- thiospinel CoRh2S4 in Fd-3m, (110)-oriented surface, top layer CoRhS2, then S, from the bulk band edges: DFT-HSE06 conduction band minimum below the vacuum level 4.83 eV
- cubic perovskite RbCdF3, (100)-oriented surface, top layer half a layer of RbF, then CdF2, from the bulk band edges: DFT-HSE06 conduction band minimum below the vacuum level 2.02 eV
- monoclinic RbLiZnO2 in C2/m, (100)-oriented surface, 14.3 Å thick film: DFT-PBEsol conduction band minimum below the vacuum level 1.19 eV
- In7GaSe8, sheet: DFT-HSE06 (remark: doubtful) conduction band minimum below the vacuum level 4.17 eV